Computed values

## Al2BiLaO6 in #155
GGA-PBE results
volume of the unit cell (hexagonal axes): 334.5 Å³
number of atoms in the cell: 30

## CsRbCu4V2S8 in Pm
r2SCAN meta-GGA results
volume of the unit cell (16 atoms): 378.0 Å³

## In3Pt2 in #164
r2SCAN meta-GGA results
volume of the unit cell (Z = 1): 100.5 Å³

## SrZn3 in #59
GGA-PBEsol results
volume of the conventional unit cell: 171.4 Å³
number of formula units Z: 2

## Se6TaTiZr in #156
DFT-LDA results
unit-cell volume (Z = 1): 190.0 Å³

## LiMoO5P in #62
CHGNet 0.3.0 (machine-learned potential) results
conventional cell volume: 373.3 Å³
number of atoms in the cell: 32

## NbS7SeW3 in #156
GFN1-xTB (tight binding) results
unit-cell volume: 205.5 Å³
number of atoms in the cell: 12

## CsHg4KNa2P4 in #107
GGA-PBEsol results
cell volume: 626.0 Å³
number of formula units Z: 2

## NaMgBi in F-43m
AM05 results
volume of the conventional unit cell: 356.5 Å³
number of formula units Z: 4

## Ag2FeO8RbV2 in #147
r2SCAN+U results
unit cell volume (14 atoms): 192.1 Å³

## Zn4SSe3 in Pmc21
GGA-PBEsol results
cell volume: 345.4 Å³
number of formula units Z: 2

## Al8Eu2GeRh2Si3 in #107
MACE-MPA-0 (machine-learned potential) results
volume of the unit cell: 583.1 Å³
number of formula units Z: 2

## AlO in #71
MS-PBEl results
unit cell volume: 102.6 Å³
number of formula units Z: 4

## AsLa2P in #123
GGA-PBEsol results
cell volume: 110.4 Å³
number of formula units Z: 1
volume per atom: 27.60 Å³

## Cr2Ta5 in #166
GGA-PBEsol results
volume of the unit cell (hexagonal axes): 331.5 Å³
number of atoms in the cell: 21

## MgO3Zn2 in #44
MACE-MPA-0 (machine-learned potential) results
unit cell volume: 147.8 Å³
number of atoms in the cell: 12
volume per atom: 12.32 Å³